{"compound": "Al2AuPd4Y", "space_group": "I4/mmm", "method": "DFT-r2SCAN", "net magnetic moment [μB per formula unit]": 0.00}